Simulation summary

formula & space group & method & result \\
\hline
Sc4CuC2Sb & P-6m2 & r2SCAN & cell volume V (8 atoms) 135.6 Å³; volume per atom 16.95 Å³ \\
C$_{15}$H$_{8}$O$_{4}$ & P$\bar{1}$ & r2SCAN+rVV10 & unit cell volume (54 atoms) 517.3 Å³ \\
ordered In$_{0.25}$Al$_{0.75}$As & Amm2 & r2SCAN & unit-cell volume 386.5 Å³; number of atoms in the cell 16 \\
TlRhF$_{6}$ & R$\bar{3}$ & HSE06 & unit cell volume (hexagonal axes) 341.0 Å³; number of formula units Z 3; volume per atom 14.21 Å³ \\
Nb$_{5}$Ir$_{3}$ & P6$_{3}$/mcm & r2SCAN & volume of the conventional unit cell (Z = 2) 274.9 Å³ \\
RaSr$_{2}$NiO$_{5}$ & Immm & PBEsol & volume of the conventional unit cell 260.0 Å³; number of atoms in the cell 18 \\
CsCl-type ruthenium monoaluminide & - & PBEsol & volume of the unit cell 26.45 Å³; number of atoms in the cell 2 \\
Ta$_{5}$Mo$_{2}$ & R$\bar{3}$m & EAM (force field) & volume of the unit cell (hexagonal axes) 362.6 Å³; number of formula units Z 3 \\
La$_{5}$Ni$_{6}$Ga$_{11}$ & Cmmm & PBE & unit cell volume (Z = 2) 819.3 Å³ \\
BaLa$_{2}$O$_{4}$ & P3m1 & r2SCAN+rVV10 & cell volume V 616.0 Å³; number of formula units Z 5 \\
Pb2O3 & P21/c & r2SCAN & volume of the conventional unit cell 313.2 Å³; number of atoms in the cell 20 \\
PdSbTe & P2$_{1}$3 & rev-vdW-DF2 & conventional cell volume (Z = 4) 288.5 Å³ \\
Sn$_{2}$Cd$_{2}$S$_{2}$TeSe & Pmm2 & MACE-MPA-0 (machine-learned potential) & volume of the unit cell (8 atoms) 207.5 Å³ \\
Mg$_{2}$Ga$_{2}$Se$_{2}$S$_{3}$ & P1 & r2SCAN & volume of the conventional unit cell (9 atoms) 212.8 Å³; volume per atom 23.64 Å³ \\
TiCrOs$_{6}$B$_{16}$ & P$\bar{6}$m2 & r2SCAN & conventional cell volume (Z = 1) 212.4 Å³ \\
Sc2Ti3N4 & Immm & r2SCAN & unit cell volume 203.8 Å³; number of formula units Z 2 \\
CuAl2-type CuIn$_{2}$ & - & GAM & volume of the unit cell 249.5 Å³; number of atoms in the cell 12; volume per atom 20.79 Å³ \\
CoHg5O6 & P3m1 & PBEsol & unit cell volume (12 atoms) 191.3 Å³ \\
Li$_{5}$PS & P4/mmm & MACE-MPA-0 (machine-learned potential) & unit cell volume (Z = 1) 100.5 Å³ \\
K2HgO2 & I4/mmm & PBEsol & volume of the conventional unit cell (10 atoms) 211.3 Å³ \\
TeS2 & P-3m1 & r2SCAN+D3(BJ) & unit-cell volume (Z = 1) 72.98 Å³ \\
Rb$_{2}$SiF$_{6}$ (rubidium silicofluoride) & Fm$\bar{3}$m & CHGNet 0.3.0 (machine-learned potential) & cell volume 635.3 Å³; number of atoms in the cell 36 \\
KGd$_{2}$H$_{2}$S$_{2}$ & R$\bar{3}$m & r2SCAN & unit cell volume (hexagonal axes) 850.9 Å³; number of formula units Z 6 \\
W$_{5}$Ru$_{3}$ & Cmmm & SCAN & unit cell volume (Z = 2) 235.5 Å³ \\